Calculated properties

According to DFT-r2SCAN, K2PdBr2F2 [Cmmm] has a cell volume V of 337.4 Å³ and a number of atoms in the cell of 14.